First-principles data

Crystal; Symmetry; System; Functional; Result
Bi2In2Au3(001); C2/m, No. 12; thickness t = 11.5 Å; SG4; calculated band-gap energy 0.00 eV
BiAlBa2As; P2_1/m, No. 11; -; r2SCAN+rVV10; cell volume per atom 36.2 Å³ per atom